First-principles data

Formula  Symmetry  Functional  Result
scandium copper sulfide (ScCuS2)  P3m1, No. 156  SevenNet-0+D3(BJ) (machine-learned potential)  unit-cell volume 70.55 Å³; number of atoms in the cell 4
molybdenum nickel zinc phosphide (MoNi2ZnP3)  Pm, No. 6  r2SCAN+rVV10  unit-cell volume (Z = 10) 940.8 Å³; volume per atom 13.44 Å³
W  -  PET-MAD-S 1.6 (machine-learned potential)  unit-cell volume (2 atoms) 31.87 Å³
vanadium nickel silicide (VNiSi2)  P21/m, No. 11  r2SCAN meta-GGA  unit-cell volume 105.0 Å³; number of atoms in the cell 8
LaAg2 intermetallic  Imma, No. 74  r2SCAN meta-GGA  unit-cell volume (12 atoms) 292.9 Å³
barium zinc silicide (Ba2Zn3Si)  P-6m2, No. 187  r2SCAN+SOC  unit-cell volume 166.3 Å³; number of formula units Z 1; volume per atom 27.71 Å³
NiPt5Ga2 intermetallic  I4/mmm, No. 139  r2SCAN meta-GGA  unit-cell volume 230.9 Å³; number of formula units Z 2
Fe3CoPd2 intermetallic  P4/mmm, No. 123  DFT (PBEsol)  unit-cell volume 74.84 Å³; number of formula units Z 1
hcp Zn  P63/mmc  DFT (PBE)  unit-cell volume (2 atoms) 30.70 Å³
MnRhGe  Ima2  DFT (PBE)  unit-cell volume (36 atoms) 532.1 Å³; volume per atom 14.78 Å³
Si1 Sn1  I213, No. 199  PET-OMat-S (machine-learned potential)  unit-cell volume 390.8 Å³; number of formula units Z 8
Mo4SSeTe6  Pm  rev-vdW-DF2  unit-cell volume 286.5 Å³; number of formula units Z 1
silver tungsten bromide (Ag2WBr6)  R-3, No. 148  r2SCAN+rVV10  unit-cell volume (hexagonal axes, Z = 3) 721.1 Å³; volume per atom 26.71 Å³
MgTaCu4 intermetallic  F-43m, No. 216  PET-OMAD-S (machine-learned potential)  unit-cell volume 320.5 Å³; number of formula units Z 4; volume per atom 13.35 Å³
VPt2 intermetallic  I4/mmm, No. 139  r2SCAN-L  unit-cell volume 90.10 Å³; number of atoms in the cell 6
zirconium tantalum silicide (Zr2TaSi2)  P4/mbm, No. 127  DFT (PBEsol)  unit-cell volume 172.2 Å³; number of atoms in the cell 10